DFT results

Calculations on La2AsTe (space group No. 59) with r2SCAN meta-GGA yield a cell volume V of 256.0 Å³ and a number of formula units Z of 2.
With r2SCAN+D3(BJ), we obtain for COTe (space group No. 160) a unit cell volume (hexagonal axes) of 247.1 Å³, a number of atoms in the cell of 9 and a volume per atom of 27.46 Å³.
With rev-vdW-DF2, we obtain for Sn2SSe3 (space group No. 166) a cell volume (hexagonal axes) of 939.5 Å³, a number of formula units Z of 6 and a volume per atom of 26.10 Å³.
With PBE+D3(BJ), we obtain for CdCl2 (space group R-3m) a unit cell volume (hexagonal axes) of 225.1 Å³ and a number of atoms in the cell of 9.
Calculations on HAsO3 (space group No. 14) with HSE06 hybrid DFT yield a unit-cell volume (20 atoms) of 269.6 Å³.
Calculations on hafnium titanium telluride (HfTiTe4) (space group No. 10) with rev-vdW-DF2 yield a unit cell volume (6 atoms) of 168.8 Å³.
Calculations on Hg7S2Te5 (space group No. 160) with r2SCAN meta-GGA yield a cell volume V (hexagonal axes, 42 atoms) of 1377 Å³.
Calculations on CuAl5S8 thiospinel with r2SCAN meta-GGA yield a volume of the conventional unit cell of 986.7 Å³ and a number of formula units Z of 4.
Calculations on lutetium chromium tantalum oxide (Lu2CrTaO7) (space group No. 91) with r2SCAN+U yield a volume of the conventional unit cell (44 atoms) of 516.1 Å³.
Calculations on cadmium manganese selenide (CdMnSe2) (space group No. 12) with PET-OMat-S (machine-learned potential) yield a conventional cell volume (8 atoms) of 177.1 Å³ and a volume per atom of 22.14 Å³.
With DFT (PBEsol), we obtain for Fe6SiGe2 (space group No. 189) a unit-cell volume (9 atoms) of 105.4 Å³ and a volume per atom of 11.71 Å³.
With vdW-DF-cx, we obtain for intermetallic LuCu2Tl (space group No. 225) a cell volume of 276.4 Å³, a number of atoms in the cell of 16 and a volume per atom of 17.27 Å³.
With DFT (PBEsol), we obtain for intermetallic AuCoSn2 (space group No. 51) a unit-cell volume of 153.6 Å³, a number of formula units Z of 2 and a volume per atom of 19.20 Å³.
Calculations on ZnSO4 (space group P-43n) with r2SCAN meta-GGA yield a cell volume of 675.7 Å³ and a number of atoms in the cell of 36.
Calculations on TaCrN2 (space group P3m1) with DFT (PBE) yield a conventional cell volume of 47.26 Å³ and a number of formula units Z of 1.
With r2SCAN meta-GGA, we obtain for Hf4Os5Al (space group P4/mmm) a conventional cell volume (10 atoms) of 163.9 Å³ and a volume per atom of 16.39 Å³.
With r2SCAN meta-GGA, we obtain for lithium hafnium oxide (Li2HfO3) (space group No. 15) a unit cell volume (24 atoms) of 238.6 Å³.
Calculations on cubic perovskite PbZrO3 with HSE06 hybrid DFT yield a cell volume of 71.51 Å³, a number of formula units Z of 1 and a volume per atom of 14.30 Å³.
Calculations on intermetallic SrCoGa (space group No. 129) with HISS yield a volume of the conventional unit cell of 139.7 Å³ and a number of atoms in the cell of 6.
With DFT (PBEsol), we obtain for cadmium niobium oxide (Cd3Nb2O8) (space group No. 12) a volume of the conventional unit cell (26 atoms) of 368.6 Å³ and a volume per atom of 14.18 Å³.
Calculations on neodymium iron iridium oxide (Nd2FeIrO6) (space group No. 123) with DFT (PBEsol) yield a unit cell volume of 116.8 Å³ and a number of atoms in the cell of 10.
With r2SCAN meta-GGA, we obtain for CuCdPu2O8 (space group Cmmm) a unit cell volume (Z = 2) of 310.1 Å³ and a volume per atom of 12.92 Å³.
With r2SCAN meta-GGA, we obtain for Ca2Pt3CuSb4 (space group P-4m2) a volume of the conventional unit cell of 224.1 Å³ and a number of formula units Z of 1.
Calculations on barium tungsten oxide (Ba3WO6) (space group No. 225) with r2SCAN meta-GGA yield a unit cell volume of 693.6 Å³ and a number of formula units Z of 4.